According to r2SCAN, SrRu$_3$O$_9$ (space group No. 11) has a max. atomic moment of 1.02 μB, a magnetization of 0.00 T and an absolute DOS spin polarization at E$_F$ of 0.00 %.
At the r2SCAN level, KY(SeO$_3$)$_2$ (space group No. 62) shows an energy spacing of the two uppermost valence bands of 0.09 eV.
At the LDA level, Pt2ZnAu (space group C2/c) shows a N(E) within ~0.4 eV of E$_F$ of 0.506 states/eV per atom.
According to HSE06, A-type dysprosia (remark: 4f levels left out) has a theoretical lowest direct bandgap of 5.95 eV. Experimentally, Dy2O3 (Ia-3) has a band gap of 5.0 eV.
According to r2SCAN + SOC, conduction-band electrons in barium gallate (space group No. 182) has a Seebeck coefficient α for a doping density of 1e+18/cm³ at 900 K of -516 uV/K, a Seebeck coefficient α for a doping density of 1e+19/cm³ at 900 K of -320 uV/K and a Seebeck coefficient α for a doping density of 1e+20/cm³ at 900 K of -143 uV/K.
According to r2SCAN+rVV10, a (010) slab of tin(II) monofluorophosphate (space group No. 14) (OF termination above Sn) has an E$_{surf}$ of 0.2 J m⁻².
At the r2SCAN level, Ta$_4$Nb$_4$Rh (space group No. 139) shows a principal EFG component V$_{zz}$ at the Ta site of 3.94 ×10²¹ V/m², a Ta-site field-gradient asymmetry parameter of 0.42, a magnitude of e²qQ/h at the Ta site of 302 MHz, a highest-frequency Ta NQR line of 63.6 MHz, a principal EFG component V$_{zz}$ at the Nb site of 4.23 ×10²¹ V/m² and a Nb-site field-gradient asymmetry parameter of 0.13.
According to r2SCAN, CaPt$_2$AlGe (space group No. 129) has a modulus of rigidity (G) of 18.8 GPa, a Young's modulus E of 53.3 GPa, a Poisson ratio of 0.42, a calculated density of 9.51 g/cm³, a bulk modulus (K) of 107 GPa and an A$_U$ of 17.
According to r2SCAN, YRhIn$_2$ (space group No. 63) has a real part of the dielectric function at 633 nm of -0.52 and an imaginary part of the dielectric function at 633 nm of 15.
According to PET-OMAD-S (machine-learned potential), BaMgCuAs$_2$ (space group No. 119) has a bulk modulus B$_0$ of 53 GPa.
According to r2SCAN+rVV10, TlIn$_2$GaTe$_4$ (space group No. 23) has a net spin moment of 0.0 μB per atom.
According to r2SCAN, BaLaFe2O5 (space group P4/mmm) has a N(E) within ~0.2 eV of E$_F$ of 0.229 states/eV per atom, a spin polarization P close to the Fermi level of -69.43 % and a largest on-site spin moment of 3.884 μB.
According to r2SCAN, W$_2$Ru (space group No. 123) has a calculated density of 17.01 g/cm³, a mean nearest-neighbour distance of 2.694 angstrom, a cell parameter a of 3.196 angstrom, a lattice parameter c of 8.957 angstrom and a W-site bond length averaged over the 8 nearest neighbours of 2.714 angstrom.
At the r2SCAN+rVV10 level, F-43m AlAs(110) on Pnma Sb2Se3(100) shows an ideal work of separation of 0.43 J m⁻², a shortest interatomic distance across the interface of 2.53 angstrom and a dipole-induced potential shift at the interface of 0.64 eV.
According to PBEsol, NiPd$_3$Si$_8$ (space group No. 221) has an E$_{form}$ of -0.3 eV per atom.
At the MACE-MPA-0 (machine-learned potential) level, AgAuCd$_2$Ga$_2$Te$_6$ (space group No. 1) shows a bulk modulus B$_0$ of 37 GPa.